{"formula": "Mg4BaGe2", "sg": "P42/mnm, No. 136", "xc": "r2SCAN", "magnetic moment [μB/formula unit]": 0.00}
{"formula": "CaLaCoAlO6", "sg": "R3", "xc": "r2SCAN+U", "total spin moment per formula unit [μB]": 0.00}
{"formula": "InMg2", "sg": "P-62m, No. 189", "xc": "r2SCAN", "magnetic moment [μB/formula unit]": 0.00}
{"formula": "In3Hf2Sc7Sr2C2O2N", "sg": "P4mm, No. 99", "xc": "r2SCAN", "total spin moment [μB/formula unit]": 0.00}
{"formula": "Ta3Li2N5", "sg": "C2/m, No. 12", "xc": "PBEsol", "magnetic moment per formula unit [μB]": 0.00}
{"formula": "NbFe2", "sg": "Fd-3m", "xc": "r2SCAN", "net moment m per formula unit [μ_B]": 4.44}
{"formula": "Cu4(SO4)Se", "sg": "P4/n", "xc": "r2SCAN+rVV10", "magnetic moment [μB/formula unit]": 0.00}
{"formula": "InFe6Si", "sg": "P-6m2, No. 187", "xc": "WC", "remark": "another spin order may be lower", "total magnetic moment per formula unit [μB]": 12.91}
{"formula": "Co2MnTa", "sg": "Fm-3m, No. 225", "xc": "r2SCAN", "net moment [μB/formula unit]": 6.00}
{"formula": "HgTe", "sg": "F-43m", "xc": "r2SCANh", "net moment m per formula unit [μ_B]": 0.00}
{"formula": "OsScB2", "sg": "Pnma, No. 62", "xc": "PBE", "net moment m per formula unit [μ_B]": 0.00}
{"formula": "Ta3Te2", "sg": "I4/mmm, No. 139", "xc": "rev-vdW-DF2", "net magnetic moment [μB per formula unit]": 0.00}
{"formula": "Sb4Te3Se3", "sg": "Cm, No. 8", "xc": "HSE06+D3", "magnetic moment [μB per formula unit]": 0.00}
{"formula": "Rh2SiAsPTe", "sg": "P21", "xc": "HSEsol", "total magnetic moment per formula unit [μB]": 0.00}
{"formula": "KOCN", "sg": "Ima2", "xc": "PBE", "net moment m per formula unit [μ_B]": 0.00}
{"formula": "Al8Ga6IrMgSc16", "sg": "Fm-3m, No. 225", "xc": "PBEsol", "total spin moment per formula unit [μB]": 0.00}
{"formula": "MgCuF4", "sg": "I4/mcm, No. 140", "xc": "r2SCAN+U", "total spin moment [μB/formula unit]": 0.00}
{"formula": "OsCsF6", "sg": "R-3m, No. 166", "xc": "r2SCAN", "net magnetic moment [μB/formula unit]": 0.00}
{"formula": "IrTi3Sc2O12", "sg": "P2/c, No. 13", "xc": "r2SCAN+U", "net magnetic moment [μB/formula unit]": 0.00}
{"formula": "cubic Laves phase Co2Ta", "xc": "TASK", "magnetic moment [μB/formula unit]": 3.85}
{"formula": "Ta5V", "sg": "Cmmm", "xc": "PBEsol", "total magnetic moment per formula unit [μB]": 0.00}
{"formula": "Ag2BaF4", "sg": "Pnma, No. 62", "xc": "r2SCAN", "M_tot [μB per formula unit]": 0.00}
{"formula": "HfOS", "sg": "P4/nmm", "xc": "r2SCAN+rVV10", "net moment [μB/formula unit]": 0.00}
{"formula": "Ni2Mn3O8", "sg": "P4332", "xc": "r2SCAN+U", "remark": "the magnetic order is undecided", "total magnetic moment [μB per formula unit]": 9.00}